Within r2SCAN meta-GGA, ScHfN2 in R-3m is found to have an optical reflectivity R at 450 nm of 3 %, an optical reflectivity R at 550 nm of 81 %, an optical reflectivity R at 633 nm of 90 % and an optical reflectivity R at 650 nm of 91 %.
Within r2SCAN meta-GGA, Ca2Pd2Sn in Fdd2 is found to have an optical reflectivity R at 450 nm of 51 %, an optical reflectivity R at 550 nm of 55 %, an optical reflectivity R at 633 nm of 61 % and an optical reflectivity R at 650 nm of 61 %.
Within r2SCAN meta-GGA, Hf3Zr2TaN6 in C2/m is found to have an optical reflectivity R at 450 nm of 79 %, an optical reflectivity R at 550 nm of 87 %, an optical reflectivity R at 633 nm of 90 % and an optical reflectivity R at 650 nm of 91 %.
Within r2SCAN meta-GGA, SrCr2P2 in I4/mmm is found to have an optical reflectivity R at 450 nm of 29 %, an optical reflectivity R at 550 nm of 35 %, an optical reflectivity R at 633 nm of 33 % and an optical reflectivity R at 650 nm of 33 %.
Within r2SCAN meta-GGA, YPdGa5 in P4/mmm is found to have an optical reflectivity R at 450 nm of 63 %, an optical reflectivity R at 550 nm of 64 %, an optical reflectivity R at 633 nm of 61 % and an optical reflectivity R at 650 nm of 60 %.
Within r2SCAN meta-GGA, CaCoP in P2_13 is found to have an optical reflectivity R at 450 nm of 55 %, an optical reflectivity R at 550 nm of 54 %, an optical reflectivity R at 633 nm of 50 % and an optical reflectivity R at 650 nm of 51 %.
Ta3Al in Cmcm was studied in r2SCAN meta-GGA, where its optical reflectivity R at 450 nm equals 51 %, its optical reflectivity R at 550 nm equals 55 %, its optical reflectivity R at 633 nm equals 57 % and its optical reflectivity R at 650 nm equals 58 %.
Within r2SCAN meta-GGA, Ta4W3Pt in Pmmm is found to have an optical reflectivity R at 450 nm of 53 %, an optical reflectivity R at 550 nm of 62 %, an optical reflectivity R at 633 nm of 65 % and an optical reflectivity R at 650 nm of 65 %.
Within r2SCAN meta-GGA, AgAu3 in Cmmm is found to have an optical reflectivity R at 450 nm of 38 %, an optical reflectivity R at 550 nm of 69 %, an optical reflectivity R at 633 nm of 94 % and an optical reflectivity R at 650 nm of 94 %.
Ti3Ni4Zn in R-3m was studied in r2SCAN meta-GGA, where its optical reflectivity R at 450 nm equals 50 %, its optical reflectivity R at 550 nm equals 46 %, its optical reflectivity R at 633 nm equals 41 % and its optical reflectivity R at 650 nm equals 41 %.
Ca5Bi in Cmmm was studied in r2SCAN meta-GGA, where its optical reflectivity R at 450 nm equals 40 %, its optical reflectivity R at 550 nm equals 47 %, its optical reflectivity R at 633 nm equals 50 % and its optical reflectivity R at 650 nm equals 50 %.
HfV6P4 in P-6m2 was studied in r2SCAN meta-GGA, where its optical reflectivity R at 450 nm equals 52 %, its optical reflectivity R at 550 nm equals 54 %, its optical reflectivity R at 633 nm equals 55 % and its optical reflectivity R at 650 nm equals 54 %.